compound	symmetry	case	functional	band gap of the HSE06 run from which G0W0 starts [eV]
MnCuF4	C2/m, no. 12	start: HSE06	DFT (HSE06)	2.96
MgFeO2	I41/a	start: HSE06	DFT (HSE06)	2.33
KCrS2	R-3m	start: HSE06	DFT (HSE06)	2.51